| formula | space group | functional | remark | result |
|---|---|---|---|---|
| SrHf(BO3)2 | R-3 | r²SCAN+rVV10 | - | magnetic moment 0.00 μB per formula unit |
| La7YAg8O16 | P-1 | r²SCANh | - | net moment 0.00 μB/formula unit |
| Fe2Sn | P63/mmc | r²SCAN | another spin order may be lower | magnetic moment 4.89 μB/formula unit |
| NaEuHgSb | F-43m | r²SCAN+rVV10 | - | magnetic moment 7.0 μB/formula unit |